formula  symmetry  functional  result
ordered Sn1.5Ge0.5N  #194  PBEsol  unit-cell volume 201.2 Å³; number of atoms in the cell 12; volume per atom 16.77 Å³
Pb2Sn2SeTe3  #65  PET-OMAD-S (machine-learned potential)  unit-cell volume 498.0 Å³; number of formula units Z 2; volume per atom 31.12 Å³
GaAsS4  #82  r2SCAN  unit-cell volume 289.6 Å³; number of formula units Z 2; volume per atom 24.14 Å³
2H-tungsten(IV) sulfide  #194  LDA  unit-cell volume (6 atoms) 101.7 Å³; volume per atom 16.95 Å³
Pd5CuAg2  I4/mmm  r2SCAN  unit-cell volume 243.4 Å³; number of formula units Z 2; volume per atom 15.21 Å³
hcp elemental magnesium  -  PBE  unit-cell volume (2 atoms) 45.84 Å³; volume per atom 22.92 Å³
LiAg4Zn4  #139  HSE03  unit-cell volume 286.6 Å³; number of formula units Z 2
KTi2As2O  I4/mcm  r2SCAN  unit-cell volume 489.8 Å³; number of formula units Z 4
NiPbBr6  #148  PBEsol  unit-cell volume (hexagonal axes) 651.8 Å³; number of atoms in the cell 24
In2PAs  P3m1  PBE  unit-cell volume 112.0 Å³; number of formula units Z 1; volume per atom 28.01 Å³
Sr2TeI2  #166  HSE06+D3  unit-cell volume (hexagonal axes, Z = 3) 643.3 Å³; volume per atom 42.88 Å³
Ni2AgCu3Al2  #160  SevenNet-l3i5 (machine-learned potential)  unit-cell volume (hexagonal axes, 24 atoms) 307.0 Å³
luzonite-type In0.25Ga0.75P  #215  PET-OMAD-S (machine-learned potential)  unit-cell volume 171.0 Å³; number of atoms in the cell 8
CuSbSe  Cm  r2SCAN  unit-cell volume (Z = 4) 314.2 Å³
CuHgSeCl  #55  r2SCAN  unit-cell volume 384.5 Å³; number of atoms in the cell 16; volume per atom 24.03 Å³
HgBe3S3Te  #160  PBEsol  unit-cell volume (hexagonal axes) 442.8 Å³; number of atoms in the cell 24
SrMn2NiP2  P-3m1  r2SCAN  unit-cell volume (6 atoms) 100.3 Å³
triclinic CaGe2O5  -  PET-OMAD-S+D3(BJ) (machine-learned potential)  unit-cell volume 178.0 Å³; number of formula units Z 2
trisilver arsenate  #161  PBEsol  unit-cell volume (hexagonal axes) 681.9 Å³; number of formula units Z 6
ZrTi2Co  #123  r2SCAN  unit-cell volume 66.36 Å³; number of formula units Z 1
SrSc2S4  Cmcm  r2SCAN  unit-cell volume (Z = 4) 610.7 Å³
Ti4CN3  #123  PBEsol  unit-cell volume (8 atoms) 75.58 Å³; volume per atom 9.447 Å³
Ga4NP2Bi  #25  LDA  unit-cell volume 156.7 Å³; number of atoms in the cell 8; volume per atom 19.59 Å³
LaNiP  #194  r2SCAN  unit-cell volume 114.8 Å³; number of formula units Z 2